DFT results

MACE-MPA-0 (machine-learned potential) gives hexagonal FeInO3 (space group P6_3/mmc) (remark: not the ground state) a unit cell volume (10 atoms) of 124.3 Å³ and a volume per atom of 12.43 Å³.
GGA-PBEsol predicts that In3Ga4Sb6As (space group Cm) has a unit cell volume (Z = 2) of 842.2 Å³ and a volume per atom of 30.08 Å³.
r²SCAN gives ZnTlAlO4 (space group R3m) a unit cell volume (hexagonal axes) of 246.7 Å³, a number of formula units Z of 3 and a volume per atom of 11.75 Å³.
GGA-PBEsol predicts that Zr2Si3Ge (space group Pm) has a unit cell volume of 100.1 Å³ and a number of formula units Z of 1.
MACE-MPA-0 (machine-learned potential) gives the Ru-Cu compound Ru2Cu7 (space group Immm) a unit cell volume (Z = 2) of 226.4 Å³.
GGA-PBEsol predicts that GaGeSi6 (space group R3) has a unit cell volume (hexagonal axes, 24 atoms) of 444.0 Å³ and a volume per atom of 18.50 Å³.
TM predicts that the titanium selenide TiSe (space group P-6m2) has a unit cell volume (2 atoms) of 33.50 Å³.
GGA-PBEsol gives YInN2 (space group Pmmm) a unit cell volume of 161.3 Å³ and a number of formula units Z of 3.
r²SCAN predicts that the barium copper zirconium selenide Ba2Cu2ZrSe5 (space group C2/m) has a unit cell volume (20 atoms) of 503.4 Å³ and a volume per atom of 25.17 Å³.
GGA-PBEsol gives Ca3SeSiC2 (space group Cmmm) a unit cell volume (14 atoms) of 343.8 Å³ and a volume per atom of 24.56 Å³.
DFT-LDA predicts that GaAlSc2Mg2O8 (space group Pm) has a unit cell volume (14 atoms) of 149.8 Å³.
r2SCAN+U gives the mercury manganese oxide Hg2Mn3O8 (space group C2/m) a unit cell volume (Z = 2) of 304.7 Å³.
GGA-PBEsol gives the iron arsenide FeAs4 (space group C2/c) a unit cell volume of 714.7 Å³ and a number of formula units Z of 8.
MACE-MPA-0 (machine-learned potential) predicts that Ba3GeO4 (space group Pm-3m) has a unit cell volume of 159.4 Å³, a number of formula units Z of 1 and a volume per atom of 19.93 Å³.
rVV10 gives C12H12Br4CuN2 (space group P-1) a unit cell volume (Z = 1) of 378.6 Å³.
r²SCAN gives Hf2GdO5F (space group Imm2) a unit cell volume of 212.4 Å³, a number of formula units Z of 2 and a volume per atom of 11.80 Å³.